## B<sub>2</sub>KO<sub>6</sub>Sb (space group R-3), gap: HSE06, wavelength: 589, thickness: 500
r²SCAN with independent particles and HSE06's gap, at 589 nm results
refractive index at 589 nm (for photon energies below the direct gap): 1.67
birefringence at 589 nm (if below the direct band gap): 0.089

## rhombohedral O<sub>3</sub>PbZr (space group R3c), gap: HSE06, wavelength: 589, thickness: 500
r²SCAN+rVV10 with independent particles and HSE06's gap, at 589 nm results
refractive index at 589 nm (for photon energies below the direct gap): 2.40
birefringence at 589 nm (if below the direct band gap): 0.035

## CsF<sub>6</sub>Ta (space group R-3), gap: own, wavelength: 589, thickness: 500
r²SCAN with independent particles and r²SCAN's gap, at 589 nm results
refractive index at 589 nm (for photon energies below the direct gap): 1.56
birefringence at 589 nm (if below the direct band gap): 0.014

## Be<sub>2</sub>F<sub>5</sub>Rb (space group C2), gap: HSE06, wavelength: 589, thickness: 500
r²SCAN with independent particles and HSE06's gap, at 589 nm results
refractive index at 589 nm (for photon energies below the direct gap): 1.34
birefringence at 589 nm (if below the direct band gap): 0.005

## Mg<sub>3</sub>MoO<sub>6</sub> (space group R3), gap: HSE06, wavelength: 589, thickness: 500
r²SCAN with independent particles and HSE06's gap, at 589 nm results
refractive index at 589 nm (for photon energies below the direct gap): 2.21
birefringence at 589 nm (if below the direct band gap): 0.036

## Hf(CN2)2 (space group C2/c), gap: HSE06, wavelength: 589, thickness: 500
r²SCAN+rVV10 with independent particles and HSE06's gap, at 589 nm results
refractive index at 589 nm (for photon energies below the direct gap): 2.14
birefringence at 589 nm (if below the direct band gap): 0.922

## Lu<sub>2</sub>O<sub>5</sub>Ti (space group C2/m), gap: HSE06, wavelength: 589, thickness: 500
r²SCAN with independent particles and HSE06's gap, at 589 nm results
refractive index at 589 nm (for photon energies below the direct gap): 2.11
birefringence at 589 nm (if below the direct band gap): 0.042

## F<sub>6</sub>Na<sub>3</sub>Tl (space group R3), gap: own, wavelength: 589, thickness: 500
r²SCAN with independent particles and r²SCAN's gap, at 589 nm results
refractive index at 589 nm (for photon energies below the direct gap): 1.51
birefringence at 589 nm (if below the direct band gap): 0.008

## (C<sub>4</sub>H<sub>6</sub>O<sub>2</sub>)(Br<sub>2</sub>) (space group P-1), gap: HSE06, wavelength: 589, thickness: 500
r²SCAN+D4 with independent particles and HSE06's gap, at 589 nm results
refractive index at 589 nm (for photon energies below the direct gap): 1.95
birefringence at 589 nm (if below the direct band gap): 0.856

## CaAuCl3 (space group P2/m), gap: HSE06, wavelength: 589, thickness: 500
r²SCAN+rVV10 with independent particles and HSE06's gap, at 589 nm results
refractive index at 589 nm (for photon energies below the direct gap): 1.81
birefringence at 589 nm (if below the direct band gap): 0.186